| crystal | symmetry | method | result |
|---|---|---|---|
| Sr$_6$As$_3$ICl$_2$ | C2/m | r²SCAN+SOC | conventional cell volume 794.8 Å³; number of atoms in the cell 24 |
| orthorhombic nickel monosilicide | Pnma | SevenNet-l3i5 (machine-learned potential) | conventional cell volume (8 atoms) 97.53 Å³ |
| Ca$_3$GeS | Pm-3m | r²SCAN | conventional cell volume 143.2 Å³; number of formula units Z 1 |
| Na$_2$In$_2$GeSe$_6$ | Cc | DFT-LDA | conventional cell volume (Z = 4) 1188 Å³; volume per atom 27.00 Å³ |
| SnSi5 | P3m1 | GGA-PBE | conventional cell volume (6 atoms) 136.7 Å³ |
| NbAsS | Immm | r²SCAN | conventional cell volume (Z = 4) 211.8 Å³; volume per atom 17.65 Å³ |
| LuCr2Si2 | I4/mmm | HSE | conventional cell volume 169.4 Å³; number of formula units Z 2 |
| BaPbZr2O6 | Pmm2 | PW91 | conventional cell volume 150.7 Å³; number of atoms in the cell 10 |
| TaZr$_2$S$_6$ | P-3m1 | rVV10 | conventional cell volume (Z = 1) 197.7 Å³ |
| Cd$_2$Hg$_2$SSe$_2$Te | C2 | HSE | conventional cell volume 475.3 Å³; number of formula units Z 2; volume per atom 29.71 Å³ |
| Pb2CuO2ClBr | I4mm | GAM | conventional cell volume 299.0 Å³; number of atoms in the cell 14 |
| Ca$_2$La$_2$Ir | P4/mmm | r²SCAN | conventional cell volume (5 atoms) 185.2 Å³; volume per atom 37.05 Å³ |